First-principles data

Ge substituting for Bi in Ba3ScBi2O9 (space group P-3m1) (1 in 4) was studied in SCAN, where its mean density of states in a window of roughly ±0.4 eV centred on EF equals 0.073 states/eV per atom.
Cd substituting for In (10-fold site) in BaIr2In9 (space group P6/mmm) (1 in 18) was studied in vdW-DF-cx, where its mean density of states in a window of roughly ±0.4 eV centred on EF equals 0.246 states/eV per atom.